DFT results

| formula | symmetry | system | functional | remark | result |
|---|---|---|---|---|---|
| AlTi2Si3 | Amm2 | (111)-oriented surface | r²SCAN | - | surface energy 1.84 J/m² |
| B2 GaCo | Pm-3m | ε_[001] = +2%, uniaxial | LDA | - | lowest optical phonon at the zone centre (negative if imaginary) 248.1 cm⁻¹ |
| SnMnAgTlI6 | R3 | - | optPBE-vdW | - | largest spin moment on one atom 4.321 μB; median energy of the optical transitions 4.011 eV |
| ZnCo2La | Pmma | - | r²SCAN | - | quadrupole coupling size (Zn) 12.6 MHz; highest NQR line (Zn) 3.36 MHz |
| CrCs2ClBr5 | I4mm | - | AM05 | - | magnetic moment 0.25 μB per atom |
| Rb6H2ICl3 | C2/m | - | r2SCAN+rVV10 | - | field gradient Vzz (H) 0.014 ×10²¹ V/m²; field gradient's asymmetry (H) 0.54; quadrupole coupling size (H) 0.0010 MHz; highest NQR line (H) 0.0009 MHz; field gradient Vzz (I) 3.50 ×10²¹ V/m²; field gradient's asymmetry (I) 0.28 |
| Mo2Si | I4/mcm | - | r2SCAN+DMFT at 600 K with a fixed double counting, paramagnetic | - | paramagnet's gap by DMFT 0.0 eV; mass enhancement by DMFT 1.10; electronic heat capacity coefficient γ by DMFT, per formula unit 5.5 mJ/(mol K²); largest instantaneous local moment along one axis by DMFT 1.75 μB; paramagnet's largest lasting local moment along one axis by DMFT 0.10 μB |
| ErDy2Rb3S6 | C2/m | - | r2SCAN+rVV10 | - | nearest neighbours (Er–S) 2.73 Å; nearest neighbours (Dy–S) 2.76 Å; nearest neighbours (Rb–S) 3.29 Å |
| ScHf3Ti2 | Amm2 | - | r2SCAN+SOC | - | formation energy 0.03 eV per atom |
| D019 Ir3W | - | - | HISS | - | computed band gap 0.00 eV |
| FeIr6Cu | P4/mmm | -3.6% uniaxial strain along [110] | SOGGA | doubtful | volume 13.0 Å³ per atom |
| Ru3LaBa4O12 | R-3m | Fe dopant on a Ru site (site 1 of 2), sublattice concentration 1/6 | r²SCAN | not the ground state; doubtful: the run may have ended in a false, metastable or unconverged electronic or spin state | substitution energy -0.99 eV |
| AlTi4PN2 | P-6m2 | - | r²SCAN | - | interband ε2 (3 eV) 14; interband ε2 (5 eV) 8.5 |
| Ce2HfO5 | C2/c | - | HSE | - | computed least direct gap 2.49 eV; computed band gap with spin-orbit coupling 2.43 eV |
| CaScRh2 | P4/mmm | - | r²SCAN | - | width of hyperbolic range 0.00 eV; mean interband ε2 from 800 to 2500 nm 28 |
| ThBa3Se7 | Imm2 | - | r2SCAN+rVV10 | - | gap slope with pressure -56.9 meV/GPa; computed gap slope with log volume 2.50 eV; computed least direct gap slope with log volume 2.50 eV; hydrostatic bulk modulus 43.8 GPa |
| Ge3TeSe2 | P3m1 | vacancy on the Ge sublattice, Wyckoff position 1b at (1/3, 2/3, 0.32), growth conditions that minimize the defect formation energy | r2SCAN+rVV10 with HSE06 band edges | - | formation energy with Fermi level at valence band top (charge 0) 0.20 eV; formation energy with Fermi level at valence band top (charge -1) 0.21 eV; formation energy with Fermi level at valence band top (charge -2) 0.21 eV |
| KLiSeO3·2H2O | P1 | - | r²SCAN | - | nearest neighbours (H–O) 0.99 Å; nearest neighbours (Se–O) 1.69 Å; nearest neighbours (Li–O) 1.91 Å; nearest neighbours (K–O) 2.76 Å |
| Sc4ZrNi5 | P4/mmm | - | r²SCAN | - | mean interband ε2 from 800 to 2500 nm 15 |
| KNaPrNbO5 | P4/nmm | - | r²SCAN | - | hole mass (in the ab plane) 1.3 m_e |
| Rb2CaGeBr6 | Fm-3m | - | r2SCAN+rVV10 shifted to the HSE06 gap | - | onset of direct absorption at 10 per μm 4.30 eV; direct absorption at 589 nm 0.00 per μm; efficiency of an ideal solar cell 0.5 μm thick by direct absorption 0.0 % |
| Ca2V2O7 | P41212 | - | derived from HSE06, and from the study of self-trapping (r2SCAN, with the carrier's self-interaction removed), with any spin-orbit correction | - | computed band gap, with any spin-orbit shift, less the depth of the self-trapped electron's level 3.13 eV |
| MoCaB3 | P2_1/m | - | r²SCAN | - | bulk modulus 175 GPa |
| ZrHfS3Se | C2/m | isolated sheet, 2-layer slab | r2SCAN+D3(BJ) | - | hole mass (harmonic mean over directions) 0.251 m_e |